Co6FeGa (P-6m2)
functional: r²SCAN
Fe magnetic moment: 2.95 Bohr magnetons
Ga magnetic moment: -0.07 Bohr magnetons

Co3MgNiO8 (R-3m)
functional: r2SCAN+U
Ni magnetic moment: -1.66 Bohr magnetons
Co magnetic moment: 1.03 Bohr magnetons

CuF6HgK (P312)
functional: r²SCAN
Cu magnetic moment: 1.21 Bohr magnetons
F magnetic moment: 0.13 Bohr magnetons

Ni9Sc2Sr (R-3m)
functional: r²SCAN
Sc magnetic moment: -0.10 Bohr magnetons

Al3Fe2Ti3 (P-62m)
functional: r²SCAN
Ti magnetic moment: -0.52 Bohr magnetons
Fe magnetic moment: 1.88 Bohr magnetons
Al magnetic moment: 0.03 Bohr magnetons

Hf4MnRu3 (P4/mmm)
functional: r²SCAN
Mn magnetic moment: 0.49 Bohr magnetons

CoGaMnZn (I-42m)
functional: r²SCAN
Zn magnetic moment: -0.04 Bohr magnetons
Ga magnetic moment: -0.07 Bohr magnetons

B4Eu2Rh5 (Fmmm)
functional: r²SCAN
Eu magnetic moment: 6.69 Bohr magnetons

Co5FeO12 (C2/m)
functional: r2SCAN+U+rVV10
Fe magnetic moment: 2.84 Bohr magnetons

RbK2PuF6 (P21/c)
functional: r2SCAN+U
Pu magnetic moment: 4.37 Bohr magnetons

CeScSe3 (Cmcm)
functional: r²SCAN
Ce magnetic moment: 0.99 Bohr magnetons

Ag3CrS4 (Pmn21)
functional: r²SCAN
Cr magnetic moment: 1.44 Bohr magnetons

Pa2ScB6C3 (P6/mmm)
functional: r²SCAN
Pa magnetic moment: 0.09 Bohr magnetons

RbGdP2S6 (P-1)
functional: r2SCAN+rVV10
Gd magnetic moment: 6.99 Bohr magnetons